First-principles data

With DFT (PBEsol), we obtain for beta-BaZn2As2 a unit cell volume of 222.0 Å³ and a number of formula units Z of 2. Calculations on Li2CaCl2Br2 in #65 with PBEsol+D3(BJ) yield a unit cell volume of 304.9 Å³ and a number of atoms in the cell of 14. With DFT (PBEsol), we obtain for Y2Ni2In in #71 a unit cell volume (10 atoms) of 193.3 Å³. Calculations on CoCu4 in #166 with PET-OMat-S (machine-learned potential) yield a unit cell volume (hexagonal axes) of 173.9 Å³ and a number of atoms in the cell of 15. With r2SCAN+rVV10, we obtain for C26H18Mn4N20O10 in #2 a unit cell volume (78 atoms) of 797.2 Å³ and a volume per atom of 10.22 Å³. Calculations on Sr2ZrHfO6 in #38 with DFT (PBE) yield a unit cell volume of 288.0 Å³, a number of atoms in the cell of 20 and a volume per atom of 14.40 Å³. Calculations on ScZrN2 in P4/mmm with LAK yield a unit cell volume of 48.07 Å³ and a number of formula units Z of 1. Calculations on AsTeF in #2 with r2SCAN+rVV10 yield a unit cell volume (72 atoms) of 1714 Å³.